First-principles data

3R-CuInO2 by PBEsol+D3(BJ) -> cell volume (hexagonal axes) 161.0 Å³, number of atoms in the cell 12
Zr3AlN (Cmcm) by PET-OMat-S (machine-learned potential) -> cell volume 350.8 Å³, number of formula units Z 4
Ti4Ge3C (Pm) by PBE -> cell volume 136.9 Å³, number of formula units Z 1, volume per atom 17.11 Å³
Sr2SbCl (I4_1/amd) by HSEsol -> cell volume (Z = 4) 539.7 Å³
KAcCdSe3 (P2_1/m) by r2SCAN+rVV10 -> cell volume 403.0 Å³, number of atoms in the cell 12, volume per atom 33.58 Å³
MgRhF6 (R-3) by r2SCAN -> cell volume (hexagonal axes) 289.3 Å³, number of formula units Z 3, volume per atom 12.05 Å³
YNiP2 (I-4m2) by r2SCAN+rVV10 -> cell volume (8 atoms) 131.5 Å³
Cd5SSeTe3 (R3m) by PET-OMat-S (machine-learned potential) -> cell volume (hexagonal axes) 986.7 Å³, number of formula units Z 3